Calculated properties

Within r2SCAN+rVV10 with HSE06 band edges, R-3m NaTmS2(10-14) on Fm-3m CaS(100) (remark: 4f levels left out) is found to have a valence offset (film less substrate) of -0.0255 eV and a conduction offset (film less substrate) of -0.254 eV.

Within rSCAN, orthorhombic SeO2 in #43 is found to have a calculated band gap of 2.85 eV.

Zn5Te4S in Imm2 was studied in r2SCAN+rVV10, where its density equals 5.52 g/cm³, its energy above competing phases equals 30 meV/atom and its cohesive energy equals 2.74 eV/atom.

orthorhombic KMnF3 in #74 was studied in r2SCAN+U shifted to the HSE06 gap, where its refractive index at long wavelengths equals 1.47, its electronic permittivity equals 2.17, its refractive index at 589 nm equals 1.48, its birefringence at long wavelengths equals 0.002, its birefringence at 589 nm equals 0.003 and its Abbe number equals 75. In the lab, KMnF3 (Pm-3m) shows an electronic permittivity of 2.07 (infrared reflection). In the lab, KMnF3 (cubic, Pm-3m) shows a refractive index of 1.4464 (at 605 nm, 298 K).